Computed values

Cu₃Pt₄Sb (space group I4/mmm, No. 139); r²SCAN; unit cell volume (Z = 2): 232.0 Å³
NiIrGe₂ (space group Pmc2₁, No. 26); HSE; cell volume V: 114.6 Å³; number of atoms in the cell: 8
NaCrSi2O6 (space group C2/c); SCAN; unit-cell volume (40 atoms): 417.2 Å³
NbN (space group P63mc); GGA-PBE; unit cell volume: 52.59 Å³; number of atoms in the cell: 4
MgV₂Si₄O₁₁HF (space group P-1, No. 2); r²SCAN+U; unit cell volume (Z = 2): 466.0 Å³; volume per atom: 11.65 Å³
Cm₂ZrO₅ (space group C2/c, No. 15); r²SCAN; cell volume V (32 atoms): 464.6 Å³
BaLiI₂Br (space group Cmcm, No. 63); r²SCAN; cell volume (20 atoms): 736.0 Å³
Cu₂FeMnTe₄ (space group P-42m, No. 111); r²SCAN; unit cell volume: 205.7 Å³; number of formula units Z: 1; volume per atom: 25.72 Å³
RuFeB₂ (space group Imm2, No. 44); r²SCAN; volume of the unit cell (8 atoms): 74.85 Å³
Mo₅Ta₃ (space group Imm2, No. 44); r²SCAN; cell volume (16 atoms): 263.1 Å³
perovskite TiYO₃; r²SCAN; unit cell volume: 230.0 Å³; number of formula units Z: 4; volume per atom: 11.50 Å³
InCu₂BS₄ (space group I-4, No. 82); r²SCAN; unit cell volume (16 atoms): 279.4 Å³
HgMg₅STe₅ (space group Cm, No. 8); GGA-PBEsol; unit cell volume: 755.6 Å³; number of atoms in the cell: 24; volume per atom: 31.49 Å³
Cd₅SSe₂Te₂ (space group R3m, No. 160); Stillinger-Weber (force field); conventional cell volume (hexagonal axes): 883.9 Å³; number of formula units Z: 3
GaInSc₂O₆ (space group R3, No. 146); PET-OMAD-S (machine-learned potential); cell volume (hexagonal axes, 30 atoms): 342.0 Å³
body-centered cubic Nb; LAK; cell volume: 37.95 Å³; number of atoms in the cell: 2
Fe7Co (space group Immm); MACE-MPA-0 (machine-learned potential); unit cell volume (Z = 2): 189.3 Å³
SnNi₉Si₂ (space group P4/mmm, No. 123); r²SCAN; unit cell volume: 133.3 Å³; number of formula units Z: 1; volume per atom: 11.11 Å³
CdGa2SiO6 (space group R3); HSE; unit-cell volume (hexagonal axes): 297.4 Å³; number of formula units Z: 3; volume per atom: 9.915 Å³
ScLaO₃ (space group P3m1, No. 156); GGA-PBEsol; unit-cell volume (Z = 1): 67.53 Å³; volume per atom: 13.51 Å³
MoOBr₂I₂ (space group C2/m, No. 12); rVV10; conventional cell volume: 338.0 Å³; number of atoms in the cell: 12; volume per atom: 28.17 Å³
ZrHfS₄ (space group P1, No. 1); rev-vdW-DF2 (remark: doubtful: it relaxed to a cell whose proportions differ from the given one's by over 8%); unit-cell volume: 532.0 Å³; number of atoms in the cell: 24
AlIn₂Y₂N₅ (space group R-3m, No. 166); r²SCAN; unit cell volume (hexagonal axes, 30 atoms): 376.4 Å³
CoSr₃C₃P₂N (space group Pm, No. 6); SevenNet-l3i5 (machine-learned potential); volume of the conventional unit cell: 445.7 Å³; number of atoms in the cell: 20; volume per atom: 22.28 Å³
TlLiO₂ (space group R-3m, No. 166); r²SCAN+rVV10; cell volume V (hexagonal axes): 177.2 Å³; number of formula units Z: 3
C₅H₄N₂O₅Sr (space group P2₁/c, No. 14); r²SCAN+rVV10; unit cell volume: 662.3 Å³; number of atoms in the cell: 68
Sn₈Co (space group P-62m, No. 189); GGA-PBEsol; volume of the unit cell (Z = 1): 219.4 Å³
RuPd (space group P-3m1, No. 164); DFT-LDA; unit cell volume: 109.5 Å³; number of atoms in the cell: 8; volume per atom: 13.68 Å³
VUCsO₆ (space group P2₁/c, No. 14); r²SCAN+rVV10; cell volume V: 615.2 Å³; number of atoms in the cell: 36
GaAl₃Fe₂ (space group Fd-3m, No. 227); r²SCAN; volume of the conventional unit cell: 1271 Å³; number of formula units Z: 16; volume per atom: 13.24 Å³
SrO₂ (space group C2/c, No. 15); HSE; unit cell volume (Z = 4): 176.6 Å³
TaScO₄ (space group Cmmm, No. 65); SevenNet-l3i5 (machine-learned potential); cell volume (Z = 2): 146.4 Å³